Calculated properties

KFeO2 in I-42d was studied in Meep, on r2SCAN with the gap of HSE06, where its wire-grid polarisation extinction ratio for 248 nm light equals 14.2 dB and its wire-grid polarizer transmittance at 248 nm equals 62 %.